Simulation summary

- emplectite BiCuS₂: RPBE cell volume V 384.7 Å³, number of atoms in the cell 16, volume per atom 24.04 Å³
- HfCs₂Cl₃I₃ (space group R3m): DFT-PBEsol unit-cell volume (hexagonal axes, 27 atoms) 1034 Å³
- Au₃AgCs₄ (space group Im3̄m): DFT-r2SCAN cell volume V (Z = 2) 639.7 Å³
- Bi₂Sn₂Au₃ (space group C2/m): r²SCAN+rVV10 unit-cell volume (Z = 2) 356.7 Å³
- FeCaRb₂F₆ (space group I4/mmm): r²SCAN+U unit cell volume 319.8 Å³, number of formula units Z 2
- SnSi₃Ge₄ (space group I4̄2m): SevenNet-0 (machine-learned potential) volume of the conventional unit cell (16 atoms) 374.3 Å³, volume per atom 23.39 Å³
- tetragonal silver niobate: DFT-r2SCAN conventional cell volume (10 atoms) 121.5 Å³
- GaZn₂Li₄SbS₈ (space group P1): r²SCAN+rVV10 volume of the unit cell 329.0 Å³, number of atoms in the cell 16
- HZO (space group Pc): DFT-r2SCAN conventional cell volume (12 atoms) 134.3 Å³
- Mo₂Ca₃Ba₃N₈ (space group P2₁2₁2₁): DFT-r2SCAN unit cell volume (64 atoms) 1166 Å³
- Al₂Ti₆PN (space group C2/m): DFT-PBEsol unit cell volume (20 atoms) 299.1 Å³, volume per atom 14.95 Å³
- ZnMgO₂ (space group I4₁/amd): DFT-HSE06 unit cell volume 152.3 Å³, number of formula units Z 4
- SiGe₃ (space group P4̄m2): PET-OMAD-S (machine-learned potential) volume of the unit cell 87.86 Å³, number of formula units Z 1
- Zn₂SSe (space group R3m): PET-MAD-S 1.6 (machine-learned potential) cell volume V (hexagonal axes) 253.6 Å³, number of formula units Z 3, volume per atom 21.14 Å³
- Pt₂YB₂ (space group Fddd): MACE-MPA-0 (machine-learned potential) (remark: doubtful: it relaxed to a cell whose proportions differ from the given one's by over 8%) unit cell volume (40 atoms) 621.8 Å³, volume per atom 15.55 Å³
- Pd5Zn2Cu (space group I4/mmm): DFT-PBEsol volume of the conventional unit cell (Z = 2) 221.1 Å³
- Sn₂Si₃Ge₅ (space group C2): PET-OMat-S (machine-learned potential) conventional cell volume 494.5 Å³, number of formula units Z 2, volume per atom 24.72 Å³
- NiGa2S4 (space group P-3m1): rev-vdW-DF2 unit cell volume (7 atoms) 136.1 Å³
- Hg5SSe4 (space group R3m): PET-MAD-S 1.6 (machine-learned potential) volume of the unit cell (hexagonal axes) 871.7 Å³, number of formula units Z 3
- Ti₂ZrN₃ (space group P2/m): DFT-PBEsol unit cell volume 122.6 Å³, number of atoms in the cell 12, volume per atom 10.22 Å³
- NiCoGeSi (space group Pmn2₁): PET-OMat-S (machine-learned potential) cell volume (Z = 2) 101.5 Å³
- BiPdBa (space group P6̄m2): r²SCAN+rVV10 unit cell volume (Z = 1) 93.30 Å³, volume per atom 31.10 Å³
- sodium hydrosulfide (space group R3m): r²SCAN+rVV10 unit cell volume (hexagonal axes, Z = 3) 149.0 Å³
- Mg₂BrI₃ (space group Pm): DFT (LDA) unit cell volume 183.3 Å³, number of atoms in the cell 6